Simulation summary

r2SCAN with HSE06 band edges run on Si2(CN2)N2 (Aea2, #41), Cr atom occupying a C lattice site (CrC) finished: number of unpaired spins in charge state +2 = 0.00, number of unpaired spins in charge state +1 = 1, number of unpaired spins in charge state 0 = 2, number of unpaired spins in charge state -2 = 2, number of unpaired spins in charge state -3 = 1